Calculated properties

Compound	Symmetry	Case	Theory	Remark	Result
monoclinic AgZrGe2O7	No. 5	-	DFT (r2SCAN)	-	magnetic moment 0.00 Bohr magnetons per atom
cubic Ba4Te3O	No. 221	-	hybrid DFT (HSE06)	doubtful: it includes the strain energy of another functional's geometry	BaO–BaTe mixing energy (Fm-3m endmembers as reference) 333.7 meV atom⁻¹
trigonal Tl2Al2Sb2O7	No. 164	-	DFT (r2SCAN)	-	energy above the hull (EAH) 12 meV atom⁻¹; cohesive energy of the solid 4.79 eV per atom; density 5.82 g/cm3; formation energy per atom including spin-orbit coupling -1.966 eV per atom
Fe5Co6Al	Immm	-	PBEsol+DMFT at 600 K with a fixed double counting	-	proportion of states on the magnetic ions at the poorer edge of the DMFT band gap, defined as 0 if the gap is absent or set by a broad band 0.00 %; average long-lived magnetic moment of the Fe atoms from DMFT 2.45 μB
monoclinic Zn3HgSe4	No. 8	-	Stillinger-Weber (force field)	-	arithmetic mean of the Voigt and Reuss shear moduli 27.29 GPa; Hill Young's modulus EH 72.09 GPa; highest Gamma-point phonon wavenumber of the calculated cell 327.2 cm-1; ZnSe–HgSe mixing energy (P63mc endmembers as reference) 12.53 meV atom⁻¹; polycrystalline Poisson's ratio ν (Hill average) 0.321; longitudinal wave velocity of the polycrystalline aggregate 4.097 km/s
rhombohedral CsGdS2	No. 166	Gd-155 Mossbauer data	r2SCAN+rVV10	-	δ(Gd) relative to the SmPd3 source 0.51 mm/s; quadrupole coupling eQV_zz at the Gd site 2.42 mm/s; EFG tensor eigenvalue Vzz for Gd 5.50 ×10²¹ V/m²; Gd quadrupolar asymmetry parameter ηQ 0.01
tetragonal NiAlIO6	No. 102	-	DFT (r2SCAN)	-	compression modulus 201 GPa
zirconia with a largely disordered La3Ir metal gate, interfacial oxygen 2 nm⁻²	-	-	r2SCAN with HSE06 band edges	a learned potential made the glass; doubtful	Schottky barrier Φp 4.435 eV
Nb0.5Ti0.5O1.37N0.59 on a gallium nitride substrate	-	-	r2SCAN with hybrid band edges	a learned potential made the glass	valence-edge offset (barrier for holes) -0.17 eV
orthorhombic Sr4SeTe3	No. 65	+1.2% [100] uniaxial strain	DFT (PBEsol)	-	reciprocal of the direction-averaged inverse hole effective mass 0.355 m0; E_strained − E_unstrained 0.699 meV atom⁻¹; uniaxial stress (+ tensile, − compressive) 0.580 GPa
Ni6GeO8	Fm-3m	-	r2SCAN+U+rVV10	-	formation enthalpy -1.38 eV per atom
scheelite-type SrMoO4	I41/a	F on O's site	r2SCAN with HSE06 band edges	-	ZPL energy for hole capture by the 0 charge state 3.76 eV; E_rel (h⁺ capture at q = 0) 1.04 eV; mean phonon energy of the q → q + 1 hole-capture transition with q = 0 73 meV; classical activation energy for non-radiative capture of a hole by the defect with charge 0 1.79 eV; emission peak energy for radiative hole capture in charge state 0 2.72 eV; full width at half maximum of the emission band at 300 K for hole capture at charge 0 0.69 eV